DFT results

compound, symmetry, case, functional, remark, result
sapphire (alumina), -, La_Al-F_O associate, HSE06, -, complex binding energy (energy cost of separating the pair) for E_F at midgap 0.43 eV; complex binding energy (energy cost of separating the pair) for neutral pair from neutral constituents 1.16 eV
baddeleyite-type hafnium oxide, -, F_i-Sr_Hf associate, HSE06, Sr_Hf–F_i(0) can rearrange into a lower defect; the host may rearrange around Sr_Hf–F_i(0); Sr_Hf–F_i can rearrange into a lower defect; the host may rearrange around Sr_Hf(0); the host may rearrange around F_i(0); F_i can rearrange into a lower defect, complex binding energy (energy cost of separating the pair) for (Sr_Hf–F_i)⁰ from Sr_Hf⁰ + F_i⁰ 1.80 eV
aluminum nitride, -, Hf_Al-Ga_Al associate, HSE06, -, complex binding energy (energy cost of separating the pair) for E_F at the VBM 0.02 eV; complex binding energy (energy cost of separating the pair) for E_F at midgap 0.02 eV; complex binding energy (energy cost of separating the pair) for E_F at the CBM 0.42 eV; complex binding energy (energy cost of separating the pair) for neutral pair from neutral constituents 0.01 eV
ordered Hf0.5Zr0.5O2, Pc, "Si_Hf-Ga_Hf associate, chemically ordered alloy", HSE06, -, complex binding energy (energy cost of separating the pair) for E_F at midgap 0.58 eV; complex binding energy (energy cost of separating the pair) for neutral pair from neutral constituents 0.87 eV
quartz (silica), P3221, S_O-Ga_Si associate, HSE06, Ga_Si–S_O(+3) has rearranged away from the named sites; Ga_Si–S_O(+3) may not be converged; S_O(+2) may not be converged; the host may rearrange around S_O(+2), complex binding energy (energy cost of separating the pair) for E_F at the VBM 4.65 eV
zinc-blende GaAs, F-43m, As on Ga's site next to Zn on Ga's site, HSE06, -, complex binding energy (energy cost of separating the pair) for E_F at the VBM 0.58 eV; complex binding energy (energy cost of separating the pair) for E_F at midgap 0.40 eV; complex binding energy (energy cost of separating the pair) for E_F at the CBM 0.05 eV; complex binding energy (energy cost of separating the pair) for neutral pair from neutral constituents 1.17 eV
zircon-type hafnium silicate, -, V_Hf-Ti_Hf associate, r²SCAN, Ti_Hf–v_Hf(-4) may not be converged; v_Hf(-4) may not be converged, complex binding energy (energy cost of separating the pair) for (Ti_Hf–V_Hf)⁻⁴ from Ti_Hf⁰ + V_Hf⁻⁴ 0.49 eV
monoclinic gallium oxide, -, Cl_O-C_O associate, HSE06, -, complex binding energy (energy cost of separating the pair) for E_F at midgap -0.65 eV; complex binding energy (energy cost of separating the pair) for E_F at the CBM 1.39 eV; complex binding energy (energy cost of separating the pair) for neutral pair from neutral constituents 0.65 eV